Calculated properties

trigonal Au₃Cu₅Sb₈ (P-3m1, no. 164) by DFT (PBEsol) → unit cell volume 327.1 Å³, number of atoms in the cell 16
Nb2TaVGe2 (Immm) by AM05 → unit cell volume (Z = 2) 191.3 Å³, volume per atom 15.94 Å³